DFT results

Compound	Symmetry	Theory	Result
rhombohedral NiTeF6	R-3	r2SCAN+U	ab-plane hole mass 5.5 m0; c-axis hole effective mass 2.3 m0
tetragonal CePmO2I2	P4mm	r2SCAN+rVV10	ab-plane hole mass 20 m0
monoclinic Li3Mn2US6	C2/m	r2SCAN meta-GGA	effective mass of holes at 18° to the c-axis 0.95 m0; effective mass of holes in the b direction 1.6 m0; hole effective mass at 18° from the a* axis 2.0 m0
C6H8CdI2N4	C2/c	r2SCAN+rVV10	effective mass of holes in the b direction 0.32 m0; c-axis hole effective mass 9.1 m0